[SevenNet-0 (machine-learned potential)] KLiTa2O6 (space group R3): unit cell volume (hexagonal axes) = 383.2 Å³, number of atoms in the cell = 30, volume per atom = 12.77 Å³
[SCAN+rVV10] HoLa2O4Cl (space group P4/mmm): unit cell volume (Z = 1) = 142.0 Å³
[MACE-MPA-0 (machine-learned potential)] rutile TiO2 (space group P42/mnm): unit cell volume = 64.08 Å³, number of formula units Z = 2
[HSE06] CdSnGeAsP (space group P1): unit cell volume = 120.4 Å³, number of formula units Z = 1